Crystal, Space group, Functional, Result
MgMn2P2O8F2, P-1, r²SCAN+U, electron mass (at 5° from [11−1]) 2.1 m_e; electron mass (at 17° from [1−10]) 36 m_e
TaCuF6, R-3, r2SCAN meta-GGA, electron mass (in the ab plane) 5.7 m_e; electron mass (along c) 9.3 m_e
InScTl2F6, R-3, r2SCAN meta-GGA, electron mass (in the ab plane) 0.91 m_e; electron mass (along c) 0.47 m_e
LiCa2Mn2Si5O14(OH), P-1, r²SCAN+U, electron mass (at 8° from the normal to the ab plane) 0.46 m_e; electron mass (at 16° from [1−10]) 0.48 m_e; electron mass (at 11° from [110]) 0.50 m_e
C13H15BrO3, P2_1, r²SCAN+rVV10, electron mass (along b) 1.5 m_e
C13H19NO4S, P2_1, r²SCAN+rVV10, electron mass (along a) 15 m_e; electron mass (along b) 18 m_e
C14H18O3, P1, r²SCAN+rVV10, electron mass (at 4° from the normal to the bc plane) 4.0 m_e; electron mass (at 10° from b) 8.0 m_e; electron mass (at 7° from c) 24 m_e
Y3PS6, Cmc2_1, r2SCAN meta-GGA, electron mass (along a) 0.99 m_e; electron mass (along c) 1.2 m_e; electron mass (along b) 2.5 m_e
Sm2B4O9, P-1, r2SCAN meta-GGA, electron mass (at 12° from [1−10]) 4.3 m_e; electron mass (at 18° from [110]) 4.4 m_e; electron mass (at 5° from c) 14 m_e
UCa3Na2S6, C2/m, r2SCAN meta-GGA, electron mass (at 7° from c) 3.3 m_e; electron mass (along b) 14 m_e; electron mass (at 7° from the normal to the bc plane) 43 m_e
Tl3InAs2O8, C2/m, r2SCAN meta-GGA, electron mass (at 10° from the normal to the bc plane) 0.74 m_e; electron mass (at 10° from c) 1.4 m_e; electron mass (along b) 1.6 m_e
AgGa2O6P, C2/c, r2SCAN meta-GGA, electron mass (at 6° from the normal to the ab plane) 0.38 m_e; electron mass (along b) 0.42 m_e; electron mass (at 6° from a) 0.43 m_e